Q: What does LDA give for orthorhombic Co₂NbNi₂Rh in Imm2?
A: The average DOS within approximately ±0.4 eV of the Fermi level is 1.462 states/eV per atom, the spin polarisation in the vicinity of the Fermi level is -20.65 % and the maximum spin magnetic moment on a single atom is 0.660 μ_B.

Q: What does SOGGA give for a substitutional Cd impurity at the Au site in tetragonal AuLa₂Ni₄Sb₃ in P4̄m2 (1 in 4)?
A: The average DOS within approximately ±0.4 eV of the Fermi level is 0.574 states/eV per atom.

Task: estimate the PBEsol result for a neutral Hf antisite on the Ti site in trigonal HfInNTi in P3̄m1 (32-atom cell).
Answer: average DOS within approximately ±0.4 eV of the Fermi level 0.420 states/eV per atom

Q: What does HSE06 give for hexagonal N₂NbZr in P6̄ (on the lattice of ZrWN2)?
A: The average DOS within approximately ±0.4 eV of the Fermi level is 0.319 states/eV per atom.

Task: estimate the HSE06 result for a neutral Al vacancy in BaCaCuAl in R3m (28-atom cell).
Answer: average DOS within approximately ±0.4 eV of the Fermi level 0.749 states/eV per atom

Task: estimate the PBEsol result for UGa3 in Pm-3m.
Answer: average DOS within approximately ±0.4 eV of the Fermi level 1.256 states/eV per atom and maximum spin magnetic moment on a single atom 1.905 μ_B
When UGa3 (Pm-3m) is measured, the ordered moment is 0.9 μB (for U, magnetically ordered state).

Task: estimate the HSEsol result for a substitutional Si impurity at the Ga site in rhombohedral GaMg₂O₆Pt in R3 (1 in 4).
Answer: average DOS within approximately ±0.4 eV of the Fermi level 0.271 states/eV per atom

Task: estimate the PBEsol result for Ga substituting for B in YB6 in Pm-3m (1 in 24).
Answer: average DOS within approximately ±0.4 eV of the Fermi level 0.128 states/eV per atom

Task: estimate the r²SCAN result for a neutral Cs self-interstitial in tetragonal AsBiCd₂Cs₂ in P4mm (24-atom cell).
Answer: average DOS within approximately ±0.4 eV of the Fermi level 0.173 states/eV per atom

Q: What does rev-vdW-DF2 give for a substitutional B impurity at the Te site in tetragonal Hf₃Te₂ in I4/mmm (10% B)?
A: The average DOS within approximately ±0.4 eV of the Fermi level is 0.627 states/eV per atom.

Task: estimate the GAM result for a substitutional Hf impurity at the Ta site (site 4 of 4) in trigonal C₃Cr₂Ta₄ in P3m1 (1 in 16).
Answer: average DOS within approximately ±0.4 eV of the Fermi level 0.462 states/eV per atom

Q: What does HSE12s give for a neutral C antisite on the N site (site 2 of 3) in orthorhombic CHf₂N₅Zr₄ in Pmmm (48-atom cell)?
A: The average DOS within approximately ±0.4 eV of the Fermi level is 0.265 states/eV per atom.